First-principles data

We ran EAM (force field) on TiCo₃Ni₅ (Imm2) and found that its transverse speed of sound in a polycrystal is 2.870 km/s and its elastic Debye temperature is 422.9 K.
We ran DFT-PBEsol on Cr₄Zn₂CAs (P3̄m1) and found that its transverse speed of sound in a polycrystal is 3.542 km/s and its elastic Debye temperature is 514.4 K.
When MoPd (Pmma) is calculated with DFT-r2SCAN, the transverse speed of sound in a polycrystal is 3.013 km/s and the elastic Debye temperature is 407.0 K.
When Ti₈Al₂BiSb (P1̄) is calculated with PET-OMAD-S (machine-learned potential), the transverse speed of sound in a polycrystal is 3.240 km/s and the elastic Debye temperature is 414.8 K.
We ran DFT-r2SCAN on RuBiSe (P2₁/c) and found that its transverse speed of sound in a polycrystal is 2.707 km/s and its elastic Debye temperature is 322.6 K.
When Zr3Ti2NbN6 (C2/m) is calculated with SevenNet-0 (machine-learned potential), the transverse speed of sound in a polycrystal is 3.898 km/s and the elastic Debye temperature is 580.0 K.
We ran rVV10 on Zr3SeS (Cmcm) and found that its transverse speed of sound in a polycrystal is 2.825 km/s and its elastic Debye temperature is 335.5 K.
When Hf₂NbIrO₈ (Cmm2) is calculated with DFT-PBEsol, the transverse speed of sound in a polycrystal is 2.999 km/s and the elastic Debye temperature is 440.8 K.
When TaGe₂ (tantalum digermanide) (P4/nmm) is calculated with DFT-PBEsol, the transverse speed of sound in a polycrystal is 3.114 km/s and the elastic Debye temperature is 402.1 K.